{"formula": "Sm2SCl4", "sg": "No. 15", "case": "hole-type charge carriers", "xc": "HSE06", "300 K Seebeck coefficient when doped to 1e+18 carriers per cubic centimeter [uV/K]": 705, "300 K Seebeck coefficient when doped to 1e+19 carriers per cubic centimeter [uV/K]": 507, "300 K Seebeck coefficient when doped to 1e+20 carriers per cubic centimeter [uV/K]": 311, "300 K Seebeck coefficient when doped to 1e+21 carriers per cubic centimeter [uV/K]": 127}
{"formula": "SrCu2SiSe4", "sg": "No. 23", "case": "n-type carriers", "xc": "HSE06+SOC", "300 K Seebeck coefficient when doped to 1e+18 carriers per cubic centimeter [uV/K]": -368, "300 K Seebeck coefficient when doped to 1e+19 carriers per cubic centimeter [uV/K]": -181, "300 K Seebeck coefficient when doped to 1e+20 carriers per cubic centimeter [uV/K]": -53}
{"formula": "NaCuZrS3", "sg": "No. 63", "case": "hole-type charge carriers", "xc": "HSE06+SOC", "300 K Seebeck coefficient when doped to 1e+18 carriers per cubic centimeter [uV/K]": 532, "300 K Seebeck coefficient when doped to 1e+19 carriers per cubic centimeter [uV/K]": 335, "300 K Seebeck coefficient when doped to 1e+20 carriers per cubic centimeter [uV/K]": 144, "300 K Seebeck coefficient when doped to 1e+21 carriers per cubic centimeter [uV/K]": 45}
{"formula": "CaZrGe2O7", "sg": "No. 5", "case": "n-type carriers", "xc": "r2SCAN+SOC", "300 K Seebeck coefficient when doped to 1e+18 carriers per cubic centimeter [uV/K]": -408, "300 K Seebeck coefficient when doped to 1e+19 carriers per cubic centimeter [uV/K]": -218, "300 K Seebeck coefficient when doped to 1e+20 carriers per cubic centimeter [uV/K]": -71, "300 K Seebeck coefficient when doped to 1e+21 carriers per cubic centimeter [uV/K]": -30}